| Crystal | Space group | System | Method | Remark | Result |
|---|---|---|---|---|---|
| Sr2InGaS5 | Cmc21 | - | r2SCAN | - | ∂E_g/∂p -12.8 meV/GPa; calculated slope of E_g versus the natural logarithm of volume 0.62 eV; calculated direct-gap volume deformation potential a_V 0.33 eV; B 48.6 GPa |
| KNaAuBi | P21/m | - | r²SCAN+rVV10 | - | volume 29.8 Å3/atom |
| interface of ZnS0.5625Se0.4375 with ZnS, (001) orientation, at the in-plane lattice constant of Zn0.875Cd0.125S | - | - | HSE06 + spin-orbit coupling | - | band offset CBM(ZnS) − CBM(ZnS0.5625Se0.4375) 0.090 eV; band offset VBM(ZnS0.5625Se0.4375) − VBM(ZnS) 0.388 eV; calculated energy gap of ZnS0.5625Se0.4375 2.817 eV; calculated energy gap of ZnS 3.295 eV |
| β-gallium oxide | C2/m | complex formed by calcium on the gallium site and carbon on the oxygen site | HSE06 | the host may rearrange around C_O–Ca_Ga(+3); C_O–Ca_Ga(+3) may not be converged | metastable (3+/2+) CTL above the VBM 2.54 eV; metastable (3+/2+) CTL below the CBM 1.64 eV |